Formula & Space group & Theory & Lightness in the CIE L*a*b* color space & Color coordinate a* & Yellowness (b*) & CIELAB chroma C* \\
\hline
AsBi$_{2}$Pd$_{8}$ & P4/mmm & DFT-r2SCAN & 82 & 2 & 2 & 3 \\